DFT results

* PtTeSe on Mo0.75W0.25Te2: HSE06 with r2SCAN's spin-orbit shift calculated energy gap of Mo0.75W0.25Te2 1.328 eV, calculated energy gap of PtTeSe 1.131 eV
* HfZr2Ti2N5 (No. 107), (110)-oriented surface, film thickness 8.9 Å: PBEsol near-Fermi-level density of states (DOS, window half-width ≈ 0.2 eV) 0.427 states/eV per atom
* As2Se3(010) with a Ti2O3(0001) overlayer: r2SCAN+rVV10 with HSE06 band edges (remark: this method failed a lab check: a barrier's change between two metals on one substrate) n-type SBH 0.68 eV, p-type SBH 1.29 eV
* diindium pentatelluride (In2Te5) (No. 87), electron transport: HSE06 + SOC Seebeck coefficient α for a doping density of 1e+18/cm³ at 300 K -474 μV/K, Seebeck coefficient α for a doping density of 1e+19/cm³ at 300 K -283 μV/K, Seebeck coefficient α for a doping density of 1e+20/cm³ at 300 K -134 μV/K, Seebeck coefficient α for a doping density of 1e+21/cm³ at 300 K -52 μV/K
* Ni2Sc2O7 (Fd-3m), Cl on O's site, site 48f at 0.34 0.12 0.12, in equilibrium with the phases into which the crystal would decompose: r2SCAN with HSE06 band edges (remark: further charges may be stable) E_f(q = +1, EF = E_VBM) 1.94 eV, E_f(q = 0, EF = E_VBM) 3.91 eV
* Mg4Sc5Al (No. 123), neutral antisite scandium on the aluminum sublattice, vs. pure elements, 40 atoms/cell: r²SCAN defect formation enthalpy ΔHf 1.40 eV
* rhombohedral bismuth triiodide: r2SCAN+rVV10 root-mean-square displacement of bismuth along the c axis at 298 K 0.169 angstrom, root-mean-square displacement of iodine along the c axis at 298 K 0.175 angstrom
* Y3In3PaSe8 (No. 166): r2SCAN+rVV10 average volume per atom 30.0 Å³ per atom
* C15H17ClN2 (P-1): r2SCAN+rVV10 shifted to the HSE06 gap index of refraction at 589 nm for light polarized 16° from the c-axis 1.63, 589 nm refractive index along an indicatrix axis inclined at 31° to b 1.80, real part of the refractive index at 589 nm with the electric field 48° off the a axis 1.85
* CaMg14Zr (No. 123), neutral vacant magnesium site (site 2 of 5), 32-atom host supercell: r2SCAN-L near-Fermi-level density of states (DOS, window half-width ≈ 0.4 eV) 0.605 states/eV per atom
* In3(PO4)2 (No. 220): r²SCAN (remark: without LO-TO splitting) maximum zone-center phonon frequency (no LO-TO splitting) 1097 cm-1
* CsRb2KS2 (No. 115), under uniaxial strain of +1.2% in the [100] direction: r²SCAN (remark: without LO-TO splitting) maximum zone-center phonon frequency (no LO-TO splitting) 179 cm-1